DFT results

1. CrNbO4 (C2/m): HSE06 sizes of the largest moments within atomic spheres (Cr) 2.41 μB
2. CsVCl3 (P63/mmc): HSE06 sizes of the largest moments within atomic spheres (V) 2.44 μB [expt.: ordered moment = 1.97 μB (CsNiCl3 type, for V)]
3. As1 K1 Rb1 (Pmma): HSE06 sizes of the largest moments within atomic spheres (As) 0.16 μB
4. O6 Ta1 U1 Yb2 (C2/m): HSE06 sizes of the largest moments within atomic spheres (U) 1.76 μB, sizes of the largest moments within atomic spheres (Ta) 0.32 μB
5. Cl1 Cr1 Mo1 O4 (C2/m): HSE06 sizes of the largest moments within atomic spheres (Cr) 2.43 μB
6. Cl5 Fe1 Mn1 Rb1 (C2/c): HSE06 sizes of the largest moments within atomic spheres (Mn) 4.43 μB, sizes of the largest moments within atomic spheres (Fe) 3.51 μB
7. B2 Ca2 Mn1 O6 (P-1): HSE06 sizes of the largest moments within atomic spheres (Mn) 4.24 μB
8. Cs4LiCa3Br12 (Im-3m): HSE06 sizes of the largest moments within atomic spheres (Br) 0.11 μB
9. Cd2 F9 Ni1 Tl3 (P-3m1): HSE06 sizes of the largest moments within atomic spheres (Ni) 1.76 μB
10. Ba4 Na1 O12 U3 (Im-3m): HSE06 sizes of the largest moments within atomic spheres (U) 0.82 μB
11. Cu1 Ni5 S8 (F-43m): HSE06 sizes of the largest moments within atomic spheres (Ni) 1.29 μB, sizes of the largest moments within atomic spheres (Cu) 0.19 μB, sizes of the largest moments within atomic spheres (S) 0.14 μB
12. Cl4 In1 Li1 Mn1 (P21/m): HSE06 sizes of the largest moments within atomic spheres (Mn) 4.48 μB
13. Ce1 Cl9 Cu2 K3 (C2/m): HSE06 sizes of the largest moments within atomic spheres (Ce) 0.98 μB, sizes of the largest moments within atomic spheres (Cu) 0.36 μB
14. Hf1 Na2 O6 Re1 (I4/m): HSE06 sizes of the largest moments within atomic spheres (Re) 0.45 μB
15. Ba2N2Te (C2/m): HSE06 sizes of the largest moments within atomic spheres (N) 0.25 μB
16. Ag1 O8 S2 V1 (C2/m): HSE06 sizes of the largest moments within atomic spheres (V) 1.57 μB
17. SrN (strontium mononitride) (C2/m): HSE06 sizes of the largest moments within atomic spheres (N) 0.26 μB
18. Fr4 O4 Pt1 (I4/m): HSE06 sizes of the largest moments within atomic spheres (Pt) 0.69 μB, sizes of the largest moments within atomic spheres (O) 0.27 μB
19. C10H6Cu3N16O4 (P21/c): HSE06 sizes of the largest moments within atomic spheres (Cu) 0.70 μB
20. Cr2 Mo1 O9 Sr3 (P-3m1): HSE06 sizes of the largest moments within atomic spheres (Cr) 2.33 μB
21. Cl6 Fe2 Rb1 (C2): HSE06 sizes of the largest moments within atomic spheres (Fe) 3.91 μB, sizes of the largest moments within atomic spheres (Cl) 0.17 μB
22. Ba2BiFeO6 (Fm-3m): HSE06 sizes of the largest moments within atomic spheres (Fe) 3.99 μB
23. Cd1 Cl8 H2 Mn1 (C2/m): HSE06 sizes of the largest moments within atomic spheres (Mn) 3.17 μB
24. Mg1 Ni4 O8 (R-3m): HSE06 sizes of the largest moments within atomic spheres (Ni) 1.72 μB